Calculations on Rh2NiCr (P4/mmm, tetragonal) with DFT-r2SCAN yield a unscreened plasma energy of free electrons of 6.11 eV, a least unscreened plasma energy over polarisations of 5.78 eV, a lowest plasmon of 9.24 eV, a plasmonic quality −ε1/ε2 at 633 nm of 0.06, a sunlight absorbed by an opaque piece of 30 % and a daylight through a 10 nm film of 9 %.